Computed values

VNiSi in No. 74 / SevenNet-l3i5 (machine-learned potential) / cell volume V (Z = 4): 145.3 Å³ / volume per atom: 12.11 Å³